Computed values

[DFT (r2SCAN)] Sr4Ni3O9 (space group P321) (remark: the magnetic order is undecided): magnetic moment = 0.67 μB per formula unit